formula; space group; system; functional; remark; result
Cd3ZnSTe3; #160; -3% (11-20) biaxial strain; Stillinger-Weber (force field); -; lowest optical phonon at the zone centre (negative if imaginary) 40.05 cm⁻¹
CAsO3; #166; -; HSE06+D3; -; lowest optical phonon at the zone centre (negative if imaginary) -304.4 cm⁻¹
MoP (molybdenum monophosphide); #187; +1.5% (11-20) biaxial strain; HSE03; -; lowest optical phonon at the zone centre (negative if imaginary) 398.4 cm⁻¹
LuBiO3; #148; at 2 GPa; r²SCAN; -; "lowest optical phonon at the zone centre (negative if imaginary) 103.2 cm⁻¹; mean electronic relative permittivity 5.138; long-wavelength refractive index (mean over directions) 2.267; birefringence (extraordinary less ordinary index) -0.053"
YSc2In2N5; R-3m; -; PET-OMAD-S+D3(BJ) (machine-learned potential); -; "lowest optical phonon at the zone centre (negative if imaginary) 86.47 cm⁻¹; mean lattice thermal conductivity at 300 K 10.62 W/(m K); lattice thermal conductivity across the c axis at 300 K 11.92 W/(m K); lattice thermal conductivity along the c axis at 300 K 8.038 W/(m K); mean lattice thermal conductivity at 300 K with a single isotope of each element 10.63 W/(m K)"
C11b Cr2Al; #139; -1% uniaxial strain parallel to [100]; HSE06; -; lowest optical phonon at the zone centre (negative if imaginary) 258.7 cm⁻¹
LaGe5; #71; under biaxial strain of +2.25% in the (100) plane, other dimensions fixed; PET-OMat-S (machine-learned potential); -; lowest optical phonon at the zone centre (negative if imaginary) 53.79 cm⁻¹
Hf2Pt2TlSb; #122; -; r²SCAN; -; "lowest optical phonon at the zone centre (negative if imaginary) 76.56 cm⁻¹; mean lattice thermal conductivity at 300 K 7.680 W/(m K); lattice thermal conductivity across the c axis at 300 K 7.865 W/(m K); lattice thermal conductivity along the c axis at 300 K 7.311 W/(m K); mean lattice thermal conductivity at 300 K with a single isotope of each element 7.712 W/(m K)"
SrRhZnAl2; #107; -; PBEsol; -; lowest optical phonon at the zone centre (negative if imaginary) 108.9 cm⁻¹
NbPt2S2Se4; #156; -; r2SCAN+rVV10; -; lowest optical phonon at the zone centre (negative if imaginary) 23.93 cm⁻¹
La3Ge; I4/mmm; -; PBEsol; -; lowest optical phonon at the zone centre (negative if imaginary) 47.21 cm⁻¹
BaAs2B2O7; #155; in the BaSb2B2O7 lattice; r²SCAN; doubtful; "lowest optical phonon at the zone centre (negative if imaginary) 49.61 cm⁻¹; mean electronic relative permittivity 3.327; long-wavelength refractive index (mean over directions) 1.824; birefringence (extraordinary less ordinary index) -0.138"